Simulation summary

Crystal & Symmetry & Theory & Result \\
\hline
HfTaCSi & R3m & DFT (PBEsol) & conventional cell volume (hexagonal axes, 12 atoms) 173.4 Å³; volume per atom 14.45 Å³ \\
Cs2Yb2AsP & P4mm & r2SCAN+rVV10 & cell volume V 205.9 Å³; number of formula units Z 1 \\
SrCaCu2F8 & I422 & r2SCAN meta-GGA & volume of the unit cell 319.5 Å³; number of atoms in the cell 24; volume per atom 13.31 Å³ \\
BaSnS3 & Pnma & HSE06+D3 & unit cell volume (20 atoms) 467.8 Å³ \\